| Crystal | Symmetry | Method | Result |
|---|---|---|---|
| LuRb2SbTe4 | No. 10 | r²SCAN | conventional cell volume (Z = 1) 296.6 Å³ |
| AuCuAgY3Te6 | No. 143 | r²SCAN | conventional cell volume 363.6 Å³; number of formula units Z 1; volume per atom 30.30 Å³ |
| SnHf2C MAX phase | No. 194 | HSE | conventional cell volume 138.5 Å³; number of atoms in the cell 8 |
| CoNiAg2F6 | No. 14 | GGA-PBE | conventional cell volume 257.4 Å³; number of formula units Z 2 |
| Zr2HgAl | Amm2 | GGA-PBEsol | conventional cell volume (8 atoms) 162.2 Å³; volume per atom 20.28 Å³ |
| CoVSi | No. 189 | r²SCAN | conventional cell volume 107.1 Å³; number of formula units Z 3 |
| NbBiPb2O6 | No. 123 | SevenNet-l3i5 (machine-learned potential) | conventional cell volume (10 atoms) 156.0 Å³; volume per atom 15.60 Å³ |
| Ir3RuCa2Si4 | No. 115 | r²SCAN | conventional cell volume (10 atoms) 167.6 Å³ |
| Ba2Ir4In3Ga | P-4m2 | GGA-PBEsol | conventional cell volume 222.6 Å³; number of formula units Z 1 |
| Zn2HgS2Te | No. 156 | r2SCAN+D3(BJ)+SOC | conventional cell volume (Z = 2) 287.2 Å³ |
| YNb4C5 | R-3m | r²SCAN | conventional cell volume (hexagonal axes, 30 atoms) 360.0 Å³ |
| LaLiGe | No. 189 | r²SCAN | conventional cell volume (9 atoms) 215.3 Å³ |
| β-cristobalite SiO2 | No. 122 | r²SCAN | conventional cell volume (12 atoms) 180.4 Å³ |
| Hf2BiNaO6 | No. 99 | GGA-PBEsol | conventional cell volume (Z = 1) 137.9 Å³; volume per atom 13.79 Å³ |
| ZnCu2Ti3 | No. 123 | PET-OMat-S (machine-learned potential) | conventional cell volume (6 atoms) 89.54 Å³; volume per atom 14.92 Å³ |
| Pb2B2S5 | P41212 | r²SCAN | conventional cell volume (72 atoms) 1475 Å³ |
| Y5Sb3F | No. 193 | r²SCAN | conventional cell volume (Z = 2) 436.0 Å³ |
| InKP2S6 | No. 44 | SevenNet-l3i5 (machine-learned potential) | conventional cell volume (Z = 2) 569.5 Å³ |
| NiPdSi2 | No. 31 | GGA-PBE | conventional cell volume 109.8 Å³; number of formula units Z 2 |
| PtMn5C2 | No. 71 | HSE | conventional cell volume 200.7 Å³; number of atoms in the cell 16 |
| Ta2SnO6 | No. 8 | r²SCAN | conventional cell volume (54 atoms) 749.5 Å³ |
| Ca3NAs | No. 62 | GGA-PBEsol | conventional cell volume 419.5 Å³; number of atoms in the cell 20 |
| Pb2Ti3O8 | C2/m | HSE | conventional cell volume (26 atoms) 368.9 Å³ |
| BaSiN2 | P3m1 | MACE-MPA-0+D3(BJ) (machine-learned potential) | conventional cell volume 66.16 Å³; number of formula units Z 1; volume per atom 16.54 Å³ |
| Zn2SSe | No. 115 | MACE-MPA-0 (machine-learned potential) | conventional cell volume 87.75 Å³; number of formula units Z 1; volume per atom 21.94 Å³ |
| VO(AsO4) | P4/n | r2SCAN+rVV10 | conventional cell volume 163.9 Å³; number of formula units Z 2 |
| CdZnTe2 | P3m1 | GGA-PBEsol | conventional cell volume 497.1 Å³; number of formula units Z 4; volume per atom 31.07 Å³ |
| Cd3Li | No. 221 | r²SCAN | conventional cell volume 79.99 Å³; number of formula units Z 1 |
| Sn2PaNiS5 | No. 36 | r2SCAN+rVV10 | conventional cell volume 846.7 Å³; number of formula units Z 4 |
| InAl3N4 | P21 | r²SCAN | conventional cell volume 184.3 Å³; number of atoms in the cell 16 |
| PdTiSi2 | No. 31 | GGA-PBE | conventional cell volume 117.3 Å³; number of atoms in the cell 8 |
| ScCdSbS | No. 160 | B3PW91 | conventional cell volume (hexagonal axes) 367.6 Å³; number of formula units Z 3 |